{"compound": "monoclinic PTO", "space_group": "No. 11", "method": "r2SCAN+rVV10", "conduction-band effective mass along b [m_0]": 1.1, "a-axis electron effective mass [m_0]": 1.4, "me* (⊥ ab) [m_0]": 20}
{"compound": "monoclinic YAg2BiS4", "space_group": "No. 10", "method": "r2SCAN", "conduction-band effective mass along b [m_0]": 0.17, "electron effective mass at 7° from [10−1] [m_0]": 0.33, "electron effective mass at 4° from [101] [m_0]": 0.44}
{"compound": "monoclinic Tl2PtBr4Cl2", "space_group": "No. 12", "method": "r2SCAN+rVV10", "conduction-band effective mass along b [m_0]": 0.46, "me* (4° from [001]) [m_0]": 0.48, "electron eff. mass (4° off the (100) normal) [m_0]": 0.75}
{"compound": "triclinic C11H9CuIN3O", "space_group": "No. 2", "method": "r2SCAN+rVV10", "effective mass mn* for electrons 23° away from the a axis [m_0]": 2.4, "effective mass of electrons at an angle of 19° to the crystallographic b axis [m_0]": 5.8, "electron effective mass in a direction tilted 5 degrees from the perpendicular to the ab plane [m_0]": 15}
{"compound": "rhombohedral Tl2Sn(BO3)2", "space_group": "No. 166", "method": "r2SCAN+rVV10", "in-plane electron effective mass m*ab [m_0]": 0.51, "electron effective mass along the c axis [m_0]": 1.1}
{"compound": "orthorhombic Gd3NSe3", "space_group": "No. 62", "method": "r2SCAN", "conduction-band effective mass along b [m_0]": 0.28, "electron effective mass along the c axis [m_0]": 1.2, "a-axis electron effective mass [m_0]": 1.8}
{"compound": "trigonal K2UBr6", "space_group": "No. 162", "method": "r2SCAN+rVV10", "in-plane electron effective mass m*ab [m_0]": 19, "electron effective mass along the c axis [m_0]": 14}
{"compound": "rhombohedral K3NpPu3Se8", "space_group": "No. 166", "method": "r2SCAN+rVV10", "in-plane electron effective mass m*ab [m_0]": 2.6}
{"compound": "orthorhombic thallium oxychloride", "space_group": "No. 59", "method": "r2SCAN+rVV10", "a-axis electron effective mass [m_0]": 0.24, "conduction-band effective mass along b [m_0]": 0.28, "electron effective mass along the c axis [m_0]": 0.35}
{"compound": "orthorhombic C8H5NOS2", "space_group": "No. 33", "method": "r2SCAN+rVV10", "electron effective mass along the c axis [m_0]": 2.5, "conduction-band effective mass along b [m_0]": 4.6, "a-axis electron effective mass [m_0]": 8.6}
{"compound": "tetragonal CsBa2Cr2H11", "space_group": "No. 139", "method": "r2SCAN", "in-plane electron effective mass m*ab [m_0]": 2.8, "electron effective mass along the c axis [m_0]": 1.5}
{"compound": "orthorhombic Tl2IBr3", "space_group": "No. 72", "method": "r2SCAN+rVV10", "conduction-band effective mass along b [m_0]": 0.39, "a-axis electron effective mass [m_0]": 6.7, "electron effective mass along the c axis [m_0]": 7.5}
{"compound": "trigonal Cs2LiCrH6", "space_group": "No. 164", "method": "r2SCAN", "in-plane electron effective mass m*ab [m_0]": 1.5, "electron effective mass along the c axis [m_0]": 0.93}
{"compound": "monoclinic Li3V5O8", "space_group": "No. 12", "method": "r2SCAN+U", "conduction-band effective mass along b [m_0]": 0.30, "electron effective mass along the c axis [m_0]": 1.7}
{"compound": "triclinic K3In(IO3)6", "space_group": "No. 2", "method": "r2SCAN", "me* (20° from [001]) [m_0]": 0.86, "effective mass mn* for electrons 6° away from the a axis [m_0]": 1.6, "effective electron mass at 13° to the b* axis [m_0]": 3.0}
{"compound": "LiCa3FeO6", "space_group": "R-3c", "method": "r2SCAN+U", "in-plane electron effective mass m*ab [m_0]": 3.3, "electron effective mass along the c axis [m_0]": 3.5}
{"compound": "triclinic Zn2CrTa2O8", "space_group": "No. 2", "method": "r2SCAN+U", "electron effective mass at 11° from [11−1] [m_0]": 2.4, "electron effective mass at 8° from [111] [m_0]": 6.0, "electron effective mass at 15° from [1−10] [m_0]": 11}
{"compound": "triclinic C21H19N3O4", "space_group": "No. 1", "method": "r2SCAN+rVV10", "effective mass mn* for electrons 26° away from the a axis [m_0]": 4.2, "electron effective mass at 17° from [1−11] [m_0]": 4.8, "electron effective mass at 9° from [011] [m_0]": 18}
{"compound": "CaLaAgF6", "space_group": "P3", "method": "r2SCAN", "in-plane electron effective mass m*ab [m_0]": 0.74, "electron effective mass along the c axis [m_0]": 0.78}
{"compound": "monoclinic C13H19N3O5", "space_group": "No. 4", "method": "r2SCAN+rVV10", "conduction-band effective mass along b [m_0]": 7.0, "a-axis electron effective mass [m_0]": 8.2}
{"compound": "monoclinic Ba4ScU3O12", "space_group": "No. 12", "method": "r2SCAN+U", "conduction-band effective mass along b [m_0]": 2.2, "a-axis electron effective mass [m_0]": 2.2}
{"compound": "triclinic Ca5Ge3O11", "space_group": "No. 2", "method": "r2SCAN", "electron eff. mass (37° off the (100) normal) [m_0]": 0.46, "me* (12° from [001]) [m_0]": 0.50, "effective mass of electrons at an angle of 40° to the crystallographic b axis [m_0]": 0.51}
{"compound": "Lu2TiO5", "space_group": "C2/c", "method": "r2SCAN", "electron effective mass along the c axis [m_0]": 2.2, "conduction-band effective mass along b [m_0]": 4.6}
{"compound": "monoclinic BaMnNpO5", "space_group": "No. 15", "method": "r2SCAN+U", "me* (3° from [001]) [m_0]": 1.1, "conduction-band effective mass along b [m_0]": 4.0, "electron eff. mass (3° off the (100) normal) [m_0]": 6.1}